Calculated properties

Compound; Theory; Magnetic moment per atom [μ_B/atom]
Ruddlesden–Popper Co2Sr3O5Cl2; r2SCAN+rVV10; 0.00